Calculated properties

1. N-apatite Dy5Si3O12N: DFT-PBEsol density ρ 7.11 g/cm³, energy relative to competing phases 77 meV/atom